Formula, Symmetry, Method, Remark, Result
Ba1 Be2 N2, I4/mcm, PBEsol, -, unit cell volume 263.2 Å³; number of formula units Z 4
F3 Li4, R-3m, r2SCAN, -, "unit-cell volume (hexagonal axes, 21 atoms) 201.2 Å³"
Li1 Nd1 O1 S1, P4/nmm, CHGNet 0.3.0 (machine-learned potential), -, volume of the conventional unit cell (8 atoms) 135.3 Å³; volume per atom 16.92 Å³
LiMoO2, Fd-3m, r²SCAN+U+rVV10, -, unit-cell volume 680.3 Å³; number of atoms in the cell 64
As2 In5 P2 Sb1, P1, GFN1-xTB (tight binding), -, unit cell volume 284.3 Å³; number of atoms in the cell 10
B1 C1 Ce1, Cmcm, r2SCAN, -, unit cell volume 163.4 Å³; number of atoms in the cell 12; volume per atom 13.62 Å³
tetragonal PbTiO3, P4mm, PET-OMAD-S (machine-learned potential), -, unit-cell volume (Z = 1) 63.18 Å³
Ca2Sn3Te5, I4/mmm, r²SCAN+rVV10, -, unit cell volume 640.2 Å³; number of atoms in the cell 20; volume per atom 32.01 Å³
CrO (chromium(II) oxide), P4_2/mmc, r2SCAN, -, volume of the conventional unit cell (Z = 2) 46.38 Å³
Co6 Nb1 Ti5, Immm, r²SCAN+rVV10, -, volume of the unit cell (24 atoms) 307.5 Å³
PbIBr (lead bromide iodide), Pmn2_1, rev-vdW-DF2, -, conventional cell volume (Z = 2) 223.1 Å³
TiCoPtAl, F-43m, r²SCAN-L, -, unit-cell volume (Z = 4) 224.8 Å³
Fe6 Ge2 Si1, P-62m, PBEsol, -, unit cell volume 105.7 Å³; number of formula units Z 1
Sr2NF (strontium nitride fluoride), Fd-3m, HSE06, -, cell volume (64 atoms) 1212 Å³
Ba2 H2 O1, Ibam, r²SCAN+rVV10, -, cell volume V 473.0 Å³; number of formula units Z 4
Cd1 K1 O2 Rb1, I4mm, PBEsol, -, unit-cell volume (10 atoms) 226.4 Å³
Ba8Ta7MoO16N8, P4mm, r2SCAN, -, volume of the conventional unit cell (40 atoms) 569.2 Å³
defect chalcopyrite manganese thiogallate, -, PBEsol, -, unit-cell volume (Z = 2) 293.8 Å³
O6 Sc3 Y1, R-3, MACE-MPA-0 (machine-learned potential), -, "volume of the unit cell (hexagonal axes, Z = 3) 406.2 Å³; volume per atom 13.54 Å³"
Zn2AuGaSe4, Amm2, PBEsol, -, unit cell volume 380.3 Å³; number of atoms in the cell 16; volume per atom 23.77 Å³
TiTeSe2S2, P-1, r²SCAN+D3(BJ), -, volume of the unit cell (12 atoms) 282.4 Å³
MgHg6S7, R3m, HSE06, -, unit cell volume (hexagonal axes) 1074 Å³; number of formula units Z 3
C5Cl3BrOS, P21/c, SevenNet-l3i5+D3(BJ) (machine-learned potential), -, unit-cell volume (Z = 4) 888.1 Å³; volume per atom 20.18 Å³
cubic SrTiO3, Pm-3m, PBEsol, -, unit cell volume 58.79 Å³; number of formula units Z 1
Cu3Al2CrO6, C2/m, r²SCAN+U, -, unit-cell volume 492.5 Å³; number of atoms in the cell 48
BaY4Ga2Te4, P63/mmc, r2SCAN, -, volume of the conventional unit cell 633.8 Å³; number of atoms in the cell 22; volume per atom 28.81 Å³
CoNiGeSi, Pmm2, PET-OMat-S (machine-learned potential), doubtful: it relaxed to a cell whose proportions differ from the given one's by over 8%, unit cell volume 49.05 Å³; number of atoms in the cell 4; volume per atom 12.26 Å³
Ba3 S1 Sn1 Te3, Cm, PBEsol, -, volume of the unit cell (32 atoms) 1180 Å³
Mn3 Sn1, P6_3/mmc, PET-OMat-S (machine-learned potential), -, conventional cell volume (8 atoms) 112.2 Å³
S1 Te2, C2, r2SCAN, -, volume of the unit cell 192.4 Å³; number of formula units Z 2; volume per atom 32.07 Å³
Au3 Ca4, R-3m, r2SCAN, -, cell volume (hexagonal axes) 558.0 Å³; number of formula units Z 3
OsSi (osmium monosilicide), Pm-3m, PBEsol, -, volume of the conventional unit cell (Z = 1) 25.37 Å³